ZnSnN2 in Pmc21 by DD-r2SCANH with spin-orbit coupling → lowest direct band-to-band transition energy minus band gap in DD-r2SCANH 0.00 eV
CuGeON in Pmc21, no. 26 by DD-r2SCANH with spin-orbit coupling → lowest direct band-to-band transition energy minus band gap in DD-r2SCANH 0.29 eV